Q: What does r²SCAN+rVV10 give for Bi24CrSb7Te48 in Cm?
A: The volume of the conventional unit cell is 5680 Å³ and the number of formula units Z is 2.

Q: What does r2SCAN meta-GGA give for Au1 Dy1 Ge1 in P6₃mc?
A: The unit-cell volume is 124.3 Å³ and the number of atoms in the cell is 6.

Q: What does PET-MAD-S 1.6 (machine-learned potential) give for Au2 Cu3 in I4/mmm?
A: The cell volume is 139.2 Å³ and the number of atoms in the cell is 10.

Task: estimate the optB88-vdW result for Al4 B2 Hf3 in R32.
Answer: unit-cell volume (hexagonal axes) 413.4 Å³, number of formula units Z 3 and volume per atom 15.31 Å³

Q: What does DFT (PBEsol) give for Pt1 Sb1 Sr1 in P-6m2?
A: The volume of the unit cell (Z = 1) is 78.30 Å³.

Task: estimate the LAK result for Br1 Ca1 H1 O1 in P6₃mc.
Answer: conventional cell volume 139.9 Å³ and number of atoms in the cell 8

Q: What does PET-OMAD-S (machine-learned potential) give for Ag2 Li1 Na1 Se2 in P-3m1?
A: The cell volume V is 119.3 Å³ and the number of formula units Z is 1.

Q: What does PET-MAD-S 1.6 (machine-learned potential) give for Al2 As5 Ga1 In2 in Cm?
A: The cell volume V is 498.8 Å³, the number of formula units Z is 2 and the volume per atom is 24.94 Å³.

Q: What does PBE+U give for Ba1 O6 Sr1 Ti1 Zr1 in F-43m?
A: The unit cell volume is 548.9 Å³, the number of formula units Z is 4 and the volume per atom is 13.72 Å³.

Task: estimate the r2SCAN meta-GGA result for Ag1 In1 Si1 Te4 in I-4.
Answer: conventional cell volume (Z = 2) 477.3 Å³

Task: estimate the HISS+SOC result for Cd1 Ga1 S1 Sb1 in R3m.
Answer: unit cell volume (hexagonal axes, Z = 3) 320.9 Å³ and volume per atom 26.74 Å³

Task: estimate the DFT (PBEsol) result for Mg4 Se2 Sn1 Te3 in R3m.
Answer: cell volume (hexagonal axes) 739.7 Å³, number of atoms in the cell 30 and volume per atom 24.66 Å³

Task: estimate the r2SCAN meta-GGA result for Ag1 Au1 in P-6m2.
Answer: cell volume V (Z = 1) 34.93 Å³ and volume per atom 17.47 Å³

Task: estimate the r2SCAN meta-GGA result for Mg1 O5 Zn4 in I4/mmm.
Answer: unit-cell volume 192.8 Å³ and number of atoms in the cell 20

Task: estimate the PET-MAD-S 1.6 (machine-learned potential) result for Al1 As2 Bi1 Ga2 in I-4m2.
Answer: volume of the unit cell 308.2 Å³ and number of atoms in the cell 12

Q: What does HSE06 hybrid DFT give for K2ZnSiS4 in Fddd?
A: The cell volume (64 atoms) is 1763 Å³.

Q: What does r2SCAN meta-GGA give for CaRuAl4 in Pmma?
A: The volume of the conventional unit cell (Z = 2) is 223.4 Å³ and the volume per atom is 18.62 Å³.

Task: estimate the DFT (PBE) result for Al1 Ga5 N4 P2 in Cm.
Answer: conventional cell volume 342.2 Å³ and number of formula units Z 2

Q: What does DFT-LDA give for SrIn2 in P6/mmm?
A: The volume of the unit cell (Z = 1) is 82.17 Å³.

Q: What does r2SCAN meta-GGA give for In1 Mn3 Pd4 in Pmma?
A: The unit-cell volume (16 atoms) is 248.6 Å³.

Task: estimate the WC result for Ba3 Hf2 O7 in I4/mmm.
Answer: volume of the conventional unit cell 374.0 Å³, number of formula units Z 2 and volume per atom 15.58 Å³

Q: What does WC give for CsTlSnCl6 in F-43m?
A: The cell volume (36 atoms) is 1030 Å³.

Q: What does r2SCAN meta-GGA give for S8 Zr5 in R-3m?
A: The cell volume (hexagonal axes, Z = 3) is 824.8 Å³ and the volume per atom is 21.15 Å³.

Q: What does r2SCAN meta-GGA give for Cl6 Ge1 Sr1 in Fm-3m?
A: The volume of the unit cell (32 atoms) is 1109 Å³ and the volume per atom is 34.66 Å³.